First-principles data

Mn2SnBr6 (Pnnm)
functional: r2SCAN+U+rVV10
unit cell volume (Z = 2): 520.0 Å³

BaAuZn2 (R-3m)
functional: r2SCAN
unit cell volume (hexagonal axes): 300.6 Å³
number of formula units Z: 3

CaLa8Co2 (C2/m)
functional: r2SCAN
unit cell volume: 717.0 Å³
number of formula units Z: 2

AlCl2Br (C2/m)
functional: PET-OMAD-S+D3(BJ) (machine-learned potential)
unit cell volume (16 atoms): 442.2 Å³
volume per atom: 27.64 Å³

Na2Mg6(CO3)7 (P-3c1)
functional: r2SCAN
unit cell volume (72 atoms): 687.6 Å³

TiVB3 (Cmcm)
functional: r2SCAN
unit cell volume: 173.8 Å³
number of atoms in the cell: 20

MgCdZn2Te4 (Pm)
functional: r2SCAN+rVV10
unit cell volume: 248.2 Å³
number of formula units Z: 1

LiSc2Po2Te2 (P-3m1)
functional: r2SCAN+rVV10
unit cell volume: 203.0 Å³
number of formula units Z: 1

Zn3Al2S6 (R3)
functional: HSE06
unit cell volume (hexagonal axes): 695.0 Å³
number of formula units Z: 3

Cd2MgZn3S6 (Pm)
functional: PBEsol
unit cell volume (12 atoms): 258.9 Å³

NbW2 (I4/mmm)
functional: PET-MAD-S 1.6 (machine-learned potential)
unit cell volume (Z = 2): 99.84 Å³

MgZnTe2 (Pmn2_1)
functional: r2SCAN+rVV10
unit cell volume: 245.4 Å³
number of formula units Z: 2
volume per atom: 30.67 Å³